First-principles data

r2SCAN+rVV10 predicts that InCu3O3 [P2/c] has a volume of the unit cell of 897.4 Å³ and a number of formula units Z of 10.
BEEF-vdW gives HgRh3PdLa [R3m] a cell volume V (hexagonal axes) of 339.6 Å³, a number of formula units Z of 3 and a volume per atom of 18.87 Å³.
optB86b-vdW gives ordered Sr0.5Ca0.5F [R-3m] a volume of the conventional unit cell (hexagonal axes, 12 atoms) of 275.6 Å³.
r²SCAN predicts that Zr2NbVN4 [P3m1] has a cell volume V of 86.60 Å³, a number of formula units Z of 1 and a volume per atom of 10.82 Å³.
r²SCAN predicts that Y6ScInN8 [R-3m] has a unit cell volume (hexagonal axes) of 672.0 Å³, a number of formula units Z of 3 and a volume per atom of 14.00 Å³.
rev-vdW-DF2 gives CuIrCl6 [C2/m] a cell volume V (16 atoms) of 352.1 Å³ and a volume per atom of 22.01 Å³.
r²SCAN gives NbBeB [I41md] a volume of the conventional unit cell of 120.6 Å³ and a number of formula units Z of 4.
PET-MAD-S 1.6+D3(BJ) (machine-learned potential) predicts that ordered Li2ScAlSe1.5S2.5 [P1] has a unit cell volume (16 atoms) of 355.0 Å³.
PBE+D3(BJ) gives Si2CO2 [I-4m2] a unit-cell volume (10 atoms) of 107.2 Å³.
MACE-MPA-0 (machine-learned potential) predicts that Ni3PtSi4 [R3] has a unit cell volume (hexagonal axes) of 290.4 Å³ and a number of atoms in the cell of 24.
r²SCAN predicts that ScTiNb2Si2 [Ima2] has a unit cell volume (48 atoms) of 836.7 Å³ and a volume per atom of 17.43 Å³.
SevenNet-l3i5 (machine-learned potential) gives MgCO3 [Pnma] a cell volume V of 199.4 Å³ and a number of atoms in the cell of 20.
GFN1-xTB (tight binding) gives WC-type ZrSe a unit-cell volume of 44.65 Å³, a number of atoms in the cell of 2 and a volume per atom of 22.32 Å³.
r2SCAN+rVV10 predicts that CrSeCl [P3m1] has a unit-cell volume of 64.35 Å³ and a number of atoms in the cell of 3.
vdW-DF-cx gives TiPbO2Se [Pmm2] a unit-cell volume (5 atoms) of 87.59 Å³.
PET-OMATPES (a learned potential that was trained on r2SCAN), at its own relaxed structure and not DFT's predicts that CoP3 [Im-3] has a unit cell volume (32 atoms) of 452.8 Å³.
HSE gives PdRb2H4 [P42/mnm] a cell volume (Z = 2) of 300.7 Å³.
GGA-PBE gives NdY2O4Cl [P4/mmm] a unit cell volume (Z = 1) of 142.4 Å³.
PBE+U gives GaInCo2O5 [P63/mmc] a unit cell volume (Z = 2) of 219.8 Å³ and a volume per atom of 12.21 Å³.
r2SCAN+rVV10 gives KSbAsCl7 [Ima2] a unit cell volume (40 atoms) of 1206 Å³ and a volume per atom of 30.15 Å³.
HSE gives Ir2Cr [Fmmm] a unit-cell volume (Z = 4) of 157.0 Å³ and a volume per atom of 13.09 Å³.
PET-OMAD-S (machine-learned potential) predicts that Zr2HfGeO8 [I-42m] has a unit-cell volume (Z = 2) of 258.4 Å³ and a volume per atom of 10.77 Å³.
GGA-PBEsol gives Bi2SmLi3 [P-3m1] a unit-cell volume (6 atoms) of 138.6 Å³ and a volume per atom of 23.10 Å³.
MACE-MPA-0 (machine-learned potential) predicts that Nb4TaCrN6 [P3m1] has a unit cell volume (Z = 1) of 127.8 Å³.